Simulation summary

zircon ScVO4 by HSE06 => formation energy per atom -3.00 eV per atom
Sr2ZnMoO6 [P21/c] by r²SCAN => formation energy per atom -2.59 eV per atom
ordered Mg0.8Zn0.2Pt [P4/mmm, tetragonal] by r²SCAN => formation energy per atom -0.86 eV per atom
Heusler Fe2TiGe by PET-OMat-S+D3(BJ) (machine-learned potential) => formation energy per atom -0.58 eV per atom